With r2SCAN, we obtain for Hf2Zr4C3S3 (C2/c) a mean energy of the filled sulfur 3p states measured from the Fermi level of -5.34 eV.